Calculated properties

In2Al5As4P3 (space group R3m) | GGA-PBEsol | conventional cell volume (hexagonal axes, Z = 3): 973.9 Å³